Computed values

At the r2SCAN+SOC level, Nb5VRh2 (P-4m2) shows an orbital moments (spins along c, V) of -0.013 μB and an orbital moments (spins along a, V) of -0.021 μB.

At the r2SCAN+SOC level, IrRhFeV (#119) shows an orbital moments (spins along c, V) of 0.007 μB, an orbital moments (spins along a, V) of -0.004 μB and an orbital moments (spins along a, Fe) of 0.054 μB.